| compound | space group | theory | result |
|---|---|---|---|
| CaInP | #156 | r2SCAN+rVV10 | unit-cell volume (Z = 1) 76.83 Å³ |
| BAs | #42 | r2SCAN+rVV10 | unit-cell volume 151.9 Å³; number of formula units Z 4 |
| Ag2TiGaO4 | #12 | MACE-MPA-0 (machine-learned potential) | unit-cell volume (16 atoms) 201.8 Å³; volume per atom 12.61 Å³ |
| InSb2Se3 | P-3m1 | r2SCAN+rVV10 | unit-cell volume 330.1 Å³; number of atoms in the cell 12 |
| Ra3Sr3SO5 | #8 | DFT (r2SCAN) | unit-cell volume (24 atoms) 538.9 Å³ |
| La2Co2Pb3GeSi2 | C2 | MACE-MPA-0 (machine-learned potential) | unit-cell volume 450.1 Å³; number of atoms in the cell 20 |
| Ga6AlSb7 | #8 | PET-OMat-S (machine-learned potential) | unit-cell volume (Z = 2) 841.3 Å³ |
| Co2PdFe | #11 | DFT (PBEsol) | unit-cell volume 95.19 Å³; number of atoms in the cell 8 |